Computed values

Ga₂InMgBa (I4̄m2) by r²SCAN → resistivity–mean free path product along the worst axis 27.9 ×10⁻¹⁶ Ω m²
NiCa₅ (Pnma) by r²SCAN → resistivity–mean free path product along the worst axis 31.5 ×10⁻¹⁶ Ω m²
Ru₄Hf₃P₄ (Immm) by r²SCAN → resistivity–mean free path product along the worst axis 37.3 ×10⁻¹⁶ Ω m²
Sc2Ru12Si7 (P-6) by r²SCAN → resistivity–mean free path product along the worst axis 45.2 ×10⁻¹⁶ Ω m²
InNb₄Hf (Cmmm) by r²SCAN → resistivity–mean free path product along the worst axis 18.3 ×10⁻¹⁶ Ω m²
PdRh₂Zr (P4/mmm) by r²SCAN → resistivity–mean free path product along the worst axis 8.80 ×10⁻¹⁶ Ω m²
Ca3Zn2Ga3 (Cmcm) by r²SCAN → resistivity–mean free path product along the worst axis 27.8 ×10⁻¹⁶ Ω m²
Ga₄Yb₃Ge₆ (C2/m) by r²SCAN → resistivity–mean free path product along the worst axis 188 ×10⁻¹⁶ Ω m²
PtSrAs₂ (P2/m) by r²SCAN → resistivity–mean free path product along the worst axis 108 ×10⁻¹⁶ Ω m²
Ag₂Mg₃La (P6/mmm) by r²SCAN → resistivity–mean free path product along the worst axis 33.9 ×10⁻¹⁶ Ω m²
La13Al2 (P-1) by r²SCAN → resistivity–mean free path product along the worst axis 42.5 ×10⁻¹⁶ Ω m², transport spin polarization P_t 2 %
In₅Ti₂ (P4/mbm) by r²SCAN → resistivity–mean free path product along the worst axis 49.6 ×10⁻¹⁶ Ω m²
GaCrTi₂ (P4/mmm) by r²SCAN → resistivity–mean free path product along the worst axis 169 ×10⁻¹⁶ Ω m²
Sr3Pt7Sn2 (R-3m) by r²SCAN → resistivity–mean free path product along the worst axis 41.1 ×10⁻¹⁶ Ω m²
CoTi₂ (Cmcm) by r²SCAN → resistivity–mean free path product along the worst axis 25.5 ×10⁻¹⁶ Ω m², transport spin polarization P_t 0.0 %
Mg2CuN (Cmcm) by r²SCAN → resistivity–mean free path product along the worst axis 84.2 ×10⁻¹⁶ Ω m²
Gd2FeCoSi2 (P-4m2) by r²SCAN → resistivity–mean free path product along the worst axis 25.6 ×10⁻¹⁶ Ω m², transport spin polarization P_t 24 %
AgSr (Pnma) by r²SCAN → resistivity–mean free path product along the worst axis 30.7 ×10⁻¹⁶ Ω m²
SnPdZr₄ (P4/mcc) by r²SCAN → resistivity–mean free path product along the worst axis 24.5 ×10⁻¹⁶ Ω m²
Hg2Cd (I4/mmm) by r²SCAN → resistivity–mean free path product along the worst axis 12.9 ×10⁻¹⁶ Ω m²
InHg₄Br (P1̄) by r²SCAN → resistivity–mean free path product along the worst axis 190 ×10⁻¹⁶ Ω m²
AuAg₈Mg₂ (C2/m) by r²SCAN → resistivity–mean free path product along the worst axis 11.6 ×10⁻¹⁶ Ω m²
Zn₃CuNi₂Hf₃ (P6̄2m) by r²SCAN → resistivity–mean free path product along the worst axis 26.3 ×10⁻¹⁶ Ω m²
Ni2PdSe4 (P-1) by r²SCAN → resistivity–mean free path product along the worst axis 21.8 ×10⁻¹⁶ Ω m²